compound  symmetry  method  cell volume V [Å³]  number of formula units Z
CdZn3S2Te2  Cmm2  DFT-r2SCAN  404.3  2